First-principles data

Compound  Space group  Theory  Result
NiZnSn  P4/nmm  r2SCAN meta-GGA  average Bader volume per Ni atom 13.1 Å3; average Bader volume per Zn atom 14.2 Å3; average Bader volume per Sn atom 21.8 Å3
delta-FeAl₃Si₂  No. 60  r2SCAN meta-GGA  average Bader volume per Fe atom 21.7 Å3; average Bader volume per Al atom 7.5 Å3; average Bader volume per Si atom 20.6 Å3
YCuZrS4  Imma  r2SCAN meta-GGA  average Bader volume per Y atom 14.0 Å3; average Bader volume per Cu atom 15.0 Å3; average Bader volume per Zr atom 12.7 Å3; average Bader volume per S atom 27.6 Å3
Sc₆IrP₂  No. 189  r2SCAN meta-GGA  average Bader volume per Sc atom 12.6 Å3; average Bader volume per Ir atom 38.1 Å3; average Bader volume per P atom 30.2 Å3